Simulation summary

[PBEsol] Mg4 Sn1 Te5 in I4/mmm, tetragonal: formation enthalpy = -0.70 eV/atom